Computed values

Crystal; Space group; Case; Theory; Remark; Result
ZnRuMnV; F4̄3m; Pd-on-Ru substitution (Pd_Ru), 1 of 8 replaced; GAM; doubtful: it includes the strain energy of another functional's geometry; substitutional energy 0.18 eV
Cu₃PO₄ (copper(I) phosphate); P3̄m1; -; r2SCAN; -; "ion-clamped dielectric constant 4.66; ionic dielectric constant 9.76; real part of the refractive index 2.16; linear birefringence 0.051; below-bandgap Fresnel reflectance 0.134; electronic polarizability volume 11.9 Å³ per formula unit"
Ge₀.₁₃Si₀.₁₂Se₀.₇₅ glass; -; -; HSE06; a learned potential made the glass; computed Eg excluding tail states 2.469 eV
Mg3Cu2In; P4/mmm; +1.5% biaxial strain in the (001) plane, other dimensions held; r2SCAN; -; DOS within ~0.2 eV of EF 0.293 states/eV per atom
ZnCuSe₂; R3m; -; r2SCAN; -; "G-modulus 21 GPa; Young's modulus 58 GPa"
Ba2RhNbO6; Fm-3m; -; r²SCAN + spin-orbit coupling; -; "spin splitting ΔEVB 0.00 meV; α (VB spin splitting) 0.00 eV Å; spin-splitting energy ΔE (CB) 0.00 meV; conduction-band spin-splitting coefficient α 0.00 eV Å"
Mo2Ru4AgAl; R-3m; -; HSE06; without LO-TO splitting; highest phonon wavenumber at q = 0 (without LO–TO splitting) 374 cm-1
FeCaSi₄O₁₀; P4/ncc; -; r²SCAN+U; -; iron site moment 3.45 μB